DFT results

Compound, Space group, Method, Remark, Result
monoclinic Cs2Li2PbO4, C2/m, r²SCAN, -, unit-cell volume (Z = 2) 286.7 Å³
rock-salt YSb, -, r²SCAN, -, volume of the conventional unit cell 239.4 Å³; number of atoms in the cell 8; volume per atom 29.92 Å³
hexagonal YbAgGe, P-62m, vdW-DF-cx, -, volume of the unit cell 179.7 Å³; number of atoms in the cell 9
hexagonal BaRh3Ge2, P6/mmm, r²SCAN, -, cell volume V 109.8 Å³; number of formula units Z 1
monoclinic CaCrTaO5, C2/c, PBE+U, -, unit cell volume 439.4 Å³; number of atoms in the cell 32
tetragonal Zr4BeP, I422, r²SCAN, -, unit-cell volume 220.3 Å³; number of formula units Z 2
η-AuSn4, Ccce, GGA-PBEsol, -, volume of the unit cell 498.1 Å³; number of formula units Z 4
cubic Ca3AsBi, Pm-3m, r2SCAN+rVV10, -, volume of the conventional unit cell (Z = 1) 165.5 Å³; volume per atom 33.09 Å³
tetragonal Nb2Ru, I4/mmm, PET-OMAD-S (machine-learned potential), -, unit-cell volume (6 atoms) 97.26 Å³; volume per atom 16.21 Å³
Y2Sc2CSb2, I4/mmm, PET-OMAD-S (machine-learned potential), -, unit cell volume (Z = 2) 306.1 Å³
rhombohedral COS, R3m, r2SCAN+rVV10, -, "volume of the conventional unit cell (hexagonal axes, Z = 3) 182.4 Å³; volume per atom 20.27 Å³"
rhombohedral Ni3CdTlS2, R-3m, GGA-PBEsol, -, "unit cell volume (hexagonal axes, Z = 3) 337.5 Å³"
cubic ZnTiH6, Fm-3m, GGA-PBEsol, -, conventional cell volume (32 atoms) 357.6 Å³
rhombohedral Hf2VC2, R-3m, GGA-PBEsol, -, "cell volume V (hexagonal axes, Z = 3) 193.9 Å³"
monoclinic HfTa3N6, P21/m, r²SCAN, -, volume of the unit cell (20 atoms) 203.6 Å³
tetragonal ScCu2, I41/amd, GGA-PBE, -, cell volume (Z = 8) 371.5 Å³; volume per atom 15.48 Å³
Sc5O, C2/c, r²SCAN, -, volume of the conventional unit cell (24 atoms) 489.1 Å³
BaAgCrTe3, P21/m, GGA-PBEsol, -, unit cell volume (Z = 2) 329.5 Å³
orthorhombic Pb2TiVO6, Pmm2, LDA, -, unit-cell volume 113.9 Å³; number of atoms in the cell 10
trigonal SrMg2As2, P-3m1, r²SCAN, -, unit cell volume 125.0 Å³; number of formula units Z 1
SnSi3O8, C2/m, PET-OMAD-S (machine-learned potential), -, unit-cell volume 212.0 Å³; number of formula units Z 2
monoclinic TaV, P21/m, GGA-PBE, -, volume of the conventional unit cell (4 atoms) 64.11 Å³; volume per atom 16.03 Å³
tetragonal Cs2KCrBrCl5, I4mm, BLYP, -, unit cell volume 662.7 Å³; number of formula units Z 2
tetragonal CuAgB2Se4, I-4, BEEF-vdW, -, unit cell volume (Z = 2) 301.7 Å³
trigonal SiC2, P-3m1, PET-MAD-S 1.6 (machine-learned potential), -, conventional cell volume 54.05 Å³; number of atoms in the cell 6; volume per atom 9.008 Å³
tetragonal MoRu8, I4/mmm, HSE, -, volume of the conventional unit cell (Z = 2) 243.0 Å³; volume per atom 13.50 Å³
monoclinic CaZnSnN2, P21/m, r²SCAN, -, unit cell volume (10 atoms) 147.0 Å³
HgMoF6, Fm-3m, rev-vdW-DF2, doubtful, cell volume 1123 Å³; number of atoms in the cell 32
simple cubic Bi, -, GGA-PBEsol, -, unit-cell volume 33.31 Å³; number of atoms in the cell 1
trigonal PbCdSeTe, P3m1, LDA, -, volume of the conventional unit cell (Z = 1) 136.6 Å³; volume per atom 34.15 Å³
trigonal InAl5P6, P31m, GGA-PBE, -, cell volume V (Z = 1) 259.9 Å³
Mo2Co3Ag, P-6m2, EAM (force field), -, cell volume V (6 atoms) 84.60 Å³; volume per atom 14.10 Å³